Computed values

ScTaO4 (C2/c) was studied in DFT-r2SCAN, where its volume of the conventional unit cell (24 atoms) equals 264.0 Å³. Cd2NiO6Zn3 (R3, no. 146) was studied in DFT-PBEsol, where its cell volume (hexagonal axes, 36 atoms) equals 465.0 Å³. Ba2MgB2O6 (R-3m) was studied in DFT-PBEsol, where its unit cell volume (hexagonal axes) equals 406.2 Å³ and its number of formula units Z equals 3. N5W3Zr2 (R-3m, no. 166) was studied in DFT-PBE, where its unit cell volume (hexagonal axes) equals 328.7 Å³ and its number of formula units Z equals 3. Ga5GeMoRe (Cmmm, no. 65) was studied in DFT-r2SCAN, where its unit cell volume equals 601.0 Å³, its number of formula units Z equals 4 and its volume per atom equals 18.78 Å³. CrN3Y2 (C2/m, no. 12) was studied in DFT-r2SCAN, where its unit cell volume (12 atoms) equals 155.9 Å³ and its volume per atom equals 12.99 Å³. Within DFT-PBEsol, Ge2SSe3Sn2 (Pmm2, no. 25) is found to have a unit cell volume of 186.5 Å³ and a number of formula units Z of 1. BiCl8Co2Rb (R-3, no. 148) was studied in r2SCAN+U+rVV10, where its unit cell volume (hexagonal axes) equals 964.4 Å³, its number of atoms in the cell equals 36 and its volume per atom equals 26.79 Å³. Ba2SrWO6 (R-3) was studied in PET-OMAD-S (machine-learned potential), where its conventional cell volume (hexagonal axes, Z = 3) equals 468.4 Å³ and its volume per atom equals 15.61 Å³. Within r2SCAN+rVV10, Bi2C4K (P2_1/m, no. 11) is found to have a unit-cell volume (14 atoms) of 304.6 Å³. HgCdSTe (R3m) was studied in MACE-MPA-0 (machine-learned potential), where its cell volume V (hexagonal axes) equals 379.4 Å³, its number of formula units Z equals 3 and its volume per atom equals 31.62 Å³. Within DFT-HSE06, B2MgN2 (R-3m, no. 166) is found to have a unit cell volume (hexagonal axes) of 107.1 Å³, a number of atoms in the cell of 15 and a volume per atom of 7.140 Å³. PbInF7 (Pmmn) was studied in HSE06+D3, where its conventional cell volume (36 atoms) equals 752.8 Å³. Within DFT-PBEsol, V-phase AlSc2Si2 is found to have a conventional cell volume of 169.8 Å³ and a number of formula units Z of 2. BaY2O4 (Fd-3m) was studied in SevenNet-0 (machine-learned potential), where its unit cell volume equals 1020 Å³, its number of atoms in the cell equals 56 and its volume per atom equals 18.22 Å³. alpha-SnO (P4/nmm) was studied in DFT (LDA), where its cell volume V (Z = 2) equals 67.68 Å³ and its volume per atom equals 16.92 Å³. Mg4Se3S (Pm-3m) was studied in DFT-r2SCAN, where its cell volume equals 158.3 Å³, its number of formula units Z equals 1 and its volume per atom equals 19.79 Å³. Within rev-vdW-DF2, In2S4Sc (C2/m, no. 12) is found to have a volume of the conventional unit cell of 339.1 Å³, a number of formula units Z of 2 and a volume per atom of 24.22 Å³. Within DFT-r2SCAN, Pb3Se3SnTe (P4mm, no. 99) is found to have a unit cell volume of 244.5 Å³ and a number of atoms in the cell of 8. Within DFT-PBE, AsPtSr (P6_3/mmc, no. 194) is found to have a unit cell volume of 145.5 Å³ and a number of atoms in the cell of 6. Within r2SCAN+D4, BaBiClO2 (Cmcm, no. 63) is found to have a volume of the conventional unit cell (Z = 4) of 435.2 Å³. Within r2SCAN+U, tetragonal spinel MnO4V2 (I4_1/a, no. 88) is found to have a volume of the unit cell of 310.5 Å³ and a number of formula units Z of 4. Within DFT-r2SCAN, ScCo6Ge6 (Imm2) is found to have a unit-cell volume of 334.4 Å³, a number of formula units Z of 2 and a volume per atom of 12.86 Å³. Ba2O6PbTi (P4mm, no. 99) was studied in MACE-MPA-0 (machine-learned potential), where its unit cell volume (10 atoms) equals 150.5 Å³ and its volume per atom equals 15.05 Å³. Within DFT-PBEsol, GeSi7 (R3m, no. 160) is found to have a unit cell volume (hexagonal axes) of 488.5 Å³, a number of formula units Z of 3 and a volume per atom of 20.36 Å³. Within r2SCAN+U, LiNbO3-type LiO3U is found to have a unit cell volume (hexagonal axes) of 384.3 Å³, a number of formula units Z of 6 and a volume per atom of 12.81 Å³. Within DFT-r2SCAN, sodium pyrosilicate (P1, no. 1) is found to have a conventional cell volume of 189.9 Å³ and a number of atoms in the cell of 15. Within HSE06+D3(BJ), Se3Sn2Te (Pmn2_1, no. 31) is found to have a unit cell volume of 310.3 Å³, a number of formula units Z of 2 and a volume per atom of 25.86 Å³. Within MACE-MPA-0 (machine-learned potential), dihafnium sulfide (P6_3/mmc, no. 194) is found to have a volume of the conventional unit cell of 117.6 Å³ and a number of atoms in the cell of 6. Within DFT-HSE06, O3Sr2Zn (C2/c, no. 15) is found to have a cell volume V of 730.1 Å³ and a number of atoms in the cell of 48. Within vdW-DF3-opt2, ordered Hf0.5Ti0.5SnS2Se2 (P1, no. 1) is found to have a volume of the unit cell of 284.2 Å³, a number of atoms in the cell of 12 and a volume per atom of 23.68 Å³. Within DFT-r2SCAN, Au3Cu2 (Fmmm, no. 69) is found to have a unit cell volume of 303.1 Å³ and a number of formula units Z of 4.